First-principles data

- cubic SrF2 (Fm-3m): GGA-PBE unit-cell volume 198.0 Å³, number of formula units Z 4, volume per atom 16.50 Å³
- fluorite-type UN2: r²SCAN unit cell volume 145.8 Å³, number of formula units Z 4
- Al2SiS (I-42d): r2SCAN+D4 volume of the unit cell (Z = 4) 343.0 Å³
- wurtzite BeO: GGA-PBEsol cell volume (4 atoms) 27.55 Å³, volume per atom 6.887 Å³
- Ni9RhPt2 (P4/mmm): r²SCAN volume of the unit cell 141.4 Å³, number of formula units Z 1, volume per atom 11.78 Å³
- Sr3Y4O9 (R3): GGA-PBEsol unit cell volume (hexagonal axes, 48 atoms) 760.4 Å³
- CoAl (R-3m): GGA-PBEsol unit cell volume (hexagonal axes, 6 atoms) 71.68 Å³
- WO2Br2 (Pmma): rev-vdW-DF2 conventional cell volume 250.0 Å³, number of formula units Z 2
- BaRu2BP (I4mm): r²SCAN cell volume V 188.3 Å³, number of atoms in the cell 10
- IrNi3Si4 (Pm): optB86b-vdW volume of the conventional unit cell (8 atoms) 102.2 Å³
- Mn2CoIn (F-43m): r2SCAN+rVV10 (remark: not the ground state) unit cell volume (Z = 4) 231.0 Å³
- NaSbSe2 (C2/c): r²SCAN volume of the unit cell 438.1 Å³, number of formula units Z 4, volume per atom 27.38 Å³
- Pd3Se4 (C2/m): r²SCAN unit cell volume (14 atoms) 276.0 Å³
- Cs4PbS3 (P21): r2SCAN+rVV10 unit-cell volume 1281 Å³, number of formula units Z 4
- Ca4Zr3IrV8O32 (C2): r²SCAN cell volume V 1200 Å³, number of atoms in the cell 96
- SrGa2Br6 (R3): vdW-DF-cx cell volume V (hexagonal axes) 931.5 Å³, number of atoms in the cell 27
- Y4Ag2ZnGa (R-3m): GGA-PBEsol cell volume (hexagonal axes) 542.9 Å³, number of atoms in the cell 24
- SrTiO3 (P4mm): r2SCAN+SOC (remark: doubtful) cell volume (5 atoms) 59.88 Å³
- Ir4Bi4TeSe3 (R3): HSE volume of the unit cell (hexagonal axes) 773.0 Å³, number of atoms in the cell 36, volume per atom 21.47 Å³
- HP3-SiS2: GGA-PBEsol volume of the unit cell 260.3 Å³, number of atoms in the cell 12
- RhSe4 (P21/c): r2SCAN+rVV10 unit cell volume (10 atoms) 221.8 Å³
- MgAg14Al (Amm2): r²SCAN volume of the conventional unit cell (32 atoms) 551.0 Å³
- Ti6ZnTe2 (P-62m): AM05 unit cell volume (9 atoms) 156.5 Å³
- CmO (Fm-3m): r²SCAN (remark: not the ground state) cell volume (8 atoms) 121.8 Å³